Calculated properties

We ran r2SCAN on a (001)-oriented orthorhombic YTiO3 surface (terminated by 2 O, with O beneath) and found that its surface relaxation Δz of the outer O atoms (relative to the slab center, outward positive) is -0.21 Å.

We ran r²SCAN+rVV10 on a (011)-oriented BaLaAuTe2S surface (space group Cmcm) (Au-terminated, with Te beneath) and found that its surface relaxation Δz of the outer Au atoms (relative to the slab center, outward positive) is -0.53 Å.